According to DFT (r2SCAN), Hf₂MgSc₂ (P3̄m1) has a plasma frequency of 2.51 eV, a rms Fermi velocity of 3.05 ×10⁵ m/s, a resistivity times mean free path of 24.5 ×10⁻¹⁶ Ω m², a lowest plasma frequency of 0.68 eV, a highest plasma frequency of 3.04 eV and a resistivity times mean free path along best axis of 16.9 ×10⁻¹⁶ Ω m².

At the DFT (r2SCAN) level, NbVIr2 (P4/mmm) shows a plasma frequency of 4.85 eV, a rms Fermi velocity of 5.00 ×10⁵ m/s, a resistivity times mean free path of 11.6 ×10⁻¹⁶ Ω m², a lowest plasma frequency of 3.28 eV, a highest plasma frequency of 5.47 eV and a resistivity times mean free path along best axis of 9.19 ×10⁻¹⁶ Ω m².

At the DFT (r2SCAN) level, Ti2CSe (P63/mmc) shows a plasma frequency of 2.71 eV, a rms Fermi velocity of 3.65 ×10⁵ m/s, a resistivity times mean free path of 28.9 ×10⁻¹⁶ Ω m², a lowest plasma frequency of 2.57 eV, a highest plasma frequency of 2.77 eV and a resistivity times mean free path along best axis of 26.6 ×10⁻¹⁶ Ω m².

At the DFT (r2SCAN) level, AuPd₂La (Pmma) shows a plasma frequency of 3.27 eV, a rms Fermi velocity of 5.62 ×10⁵ m/s, a resistivity times mean free path of 27.3 ×10⁻¹⁶ Ω m², a lowest plasma frequency of 3.19 eV, a highest plasma frequency of 3.38 eV and a resistivity times mean free path along best axis of 26.5 ×10⁻¹⁶ Ω m².

At the DFT (r2SCAN) level, AuPdRhLa₂ (P2₁/m) shows a plasma frequency of 2.95 eV, a rms Fermi velocity of 3.35 ×10⁵ m/s, a resistivity times mean free path of 20.9 ×10⁻¹⁶ Ω m², a lowest plasma frequency of 2.64 eV, a highest plasma frequency of 3.16 eV and a resistivity times mean free path along best axis of 17.5 ×10⁻¹⁶ Ω m².

According to DFT (r2SCAN), Al₂Au₃Cu (C2/m) has a plasma frequency of 5.76 eV, a rms Fermi velocity of 8.60 ×10⁵ m/s, a resistivity times mean free path of 13.5 ×10⁻¹⁶ Ω m², a lowest plasma frequency of 5.39 eV, a highest plasma frequency of 5.97 eV and a resistivity times mean free path along best axis of 12.5 ×10⁻¹⁶ Ω m².

At the DFT (r2SCAN) level, Al₂Zn₉Ca₃ (Immm) shows a plasma frequency of 4.68 eV, a rms Fermi velocity of 6.41 ×10⁵ m/s, a resistivity times mean free path of 15.3 ×10⁻¹⁶ Ω m², a lowest plasma frequency of 4.11 eV, a highest plasma frequency of 5.51 eV and a resistivity times mean free path along best axis of 11.6 ×10⁻¹⁶ Ω m².

According to r2SCAN+rVV10, SrBaSb₃ (Pnna) has a plasma frequency of 2.62 eV, a rms Fermi velocity of 5.54 ×10⁵ m/s, a resistivity times mean free path of 40.7 ×10⁻¹⁶ Ω m², a lowest plasma frequency of 1.59 eV, a highest plasma frequency of 3.02 eV and a resistivity times mean free path along best axis of 30.8 ×10⁻¹⁶ Ω m².

At the r2SCAN+rVV10 level, Ba₃Te₂ (R3̄m) shows a plasma frequency of 0.75 eV, a rms Fermi velocity of 1.75 ×10⁵ m/s, a resistivity times mean free path of 176 ×10⁻¹⁶ Ω m², a lowest plasma frequency of 0.62 eV, a highest plasma frequency of 0.81 eV and a resistivity times mean free path along best axis of 141 ×10⁻¹⁶ Ω m².

At the DFT (r2SCAN) level, Pd₆Y₂B (Fm3̄m) shows a plasma frequency of 2.34 eV, a rms Fermi velocity of 1.65 ×10⁵ m/s and a resistivity times mean free path of 17.3 ×10⁻¹⁶ Ω m².

At the DFT (r2SCAN) level, Ti2PtAu (P4/mmm) shows a plasma frequency of 5.24 eV, a rms Fermi velocity of 4.90 ×10⁵ m/s, a resistivity times mean free path of 9.13 ×10⁻¹⁶ Ω m², a lowest plasma frequency of 4.93 eV, a highest plasma frequency of 5.38 eV and a resistivity times mean free path along best axis of 8.70 ×10⁻¹⁶ Ω m².

At the DFT (r2SCAN) level, Mn₉Nb₂Y (C2/m) shows a plasma frequency of 0.98 eV, a rms Fermi velocity of 1.13 ×10⁵ m/s, a resistivity times mean free path of 63.8 ×10⁻¹⁶ Ω m², a lowest plasma frequency of 0.78 eV, a highest plasma frequency of 1.08 eV and a resistivity times mean free path along best axis of 52.5 ×10⁻¹⁶ Ω m².

At the DFT (r2SCAN) level, CoMnZrHf (P4mm) shows a plasma frequency of 3.18 eV, a rms Fermi velocity of 3.01 ×10⁵ m/s, a resistivity times mean free path of 16.1 ×10⁻¹⁶ Ω m², a lowest plasma frequency of 1.31 eV, a highest plasma frequency of 3.78 eV and a resistivity times mean free path along best axis of 11.5 ×10⁻¹⁶ Ω m².

According to DFT (r2SCAN), Mg5Al9 (R-3m) has a plasma frequency of 5.85 eV, a rms Fermi velocity of 7.83 ×10⁵ m/s, a resistivity times mean free path of 11.9 ×10⁻¹⁶ Ω m², a lowest plasma frequency of 5.55 eV, a highest plasma frequency of 5.99 eV and a resistivity times mean free path along best axis of 11.5 ×10⁻¹⁶ Ω m².

According to DFT (r2SCAN), PdIr₄Sc₅ (P4/mmm) has a plasma frequency of 4.22 eV, a rms Fermi velocity of 6.57 ×10⁵ m/s, a resistivity times mean free path of 19.5 ×10⁻¹⁶ Ω m², a lowest plasma frequency of 3.02 eV, a highest plasma frequency of 5.94 eV and a resistivity times mean free path along best axis of 10.6 ×10⁻¹⁶ Ω m².

At the DFT (r2SCAN) level, PtRh₈ (I4/mmm) shows a plasma frequency of 8.43 eV, a rms Fermi velocity of 5.41 ×10⁵ m/s, a resistivity times mean free path of 4.00 ×10⁻¹⁶ Ω m², a lowest plasma frequency of 8.40 eV, a highest plasma frequency of 8.50 eV and a resistivity times mean free path along best axis of 3.89 ×10⁻¹⁶ Ω m².

According to DFT (r2SCAN), Pd₂Sc₆S (P2₁/c) has a plasma frequency of 1.58 eV, a rms Fermi velocity of 1.45 ×10⁵ m/s, a resistivity times mean free path of 31.5 ×10⁻¹⁶ Ω m², a lowest plasma frequency of 1.41 eV, a highest plasma frequency of 1.71 eV and a resistivity times mean free path along best axis of 27.5 ×10⁻¹⁶ Ω m².

At the DFT (r2SCAN) level, Ga₅Mn₂Y (I4/mmm) shows a plasma frequency of 3.54 eV, a rms Fermi velocity of 5.29 ×10⁵ m/s, a resistivity times mean free path of 22.1 ×10⁻¹⁶ Ω m², a lowest plasma frequency of 2.55 eV, a highest plasma frequency of 3.95 eV and a resistivity times mean free path along best axis of 18.3 ×10⁻¹⁶ Ω m².

At the DFT (r2SCAN) level, CuTiP (Pnma) shows a plasma frequency of 2.27 eV, a rms Fermi velocity of 3.52 ×10⁵ m/s, a resistivity times mean free path of 35.0 ×10⁻¹⁶ Ω m², a lowest plasma frequency of 2.16 eV, a highest plasma frequency of 2.38 eV and a resistivity times mean free path along best axis of 33.5 ×10⁻¹⁶ Ω m².

According to DFT (r2SCAN), Al₄Ni₅Mg (P4/mmm) has a plasma frequency of 6.17 eV, a rms Fermi velocity of 6.18 ×10⁵ m/s, a resistivity times mean free path of 8.28 ×10⁻¹⁶ Ω m², a lowest plasma frequency of 5.67 eV, a highest plasma frequency of 6.41 eV and a resistivity times mean free path along best axis of 7.58 ×10⁻¹⁶ Ω m².

According to DFT (r2SCAN), PtLa₅Ge₂ (Pbam) has a plasma frequency of 1.57 eV, a rms Fermi velocity of 2.18 ×10⁵ m/s, a resistivity times mean free path of 46.5 ×10⁻¹⁶ Ω m², a lowest plasma frequency of 1.00 eV, a highest plasma frequency of 2.23 eV and a resistivity times mean free path along best axis of 24.4 ×10⁻¹⁶ Ω m².

According to DFT (r2SCAN), AlIn₂Pd₃Zr₃ (Amm2) has a plasma frequency of 2.58 eV, a rms Fermi velocity of 3.85 ×10⁵ m/s, a resistivity times mean free path of 29.0 ×10⁻¹⁶ Ω m², a lowest plasma frequency of 0.92 eV, a highest plasma frequency of 4.26 eV and a resistivity times mean free path along best axis of 10.6 ×10⁻¹⁶ Ω m².

According to r2SCAN+rVV10, Sn4AsSe6 (Cc) has a plasma frequency of 0.99 eV, a rms Fermi velocity of 1.73 ×10⁵ m/s, a resistivity times mean free path of 92.8 ×10⁻¹⁶ Ω m², a lowest plasma frequency of 0.63 eV, a highest plasma frequency of 1.27 eV and a resistivity times mean free path along best axis of 62.7 ×10⁻¹⁶ Ω m².

At the r2SCAN+rVV10 level, Sn₃InSe₆ (P2₁/m) shows a plasma frequency of 1.93 eV, a rms Fermi velocity of 5.93 ×10⁵ m/s, a resistivity times mean free path of 82.0 ×10⁻¹⁶ Ω m², a lowest plasma frequency of 0.40 eV, a highest plasma frequency of 3.21 eV and a resistivity times mean free path along best axis of 30.3 ×10⁻¹⁶ Ω m².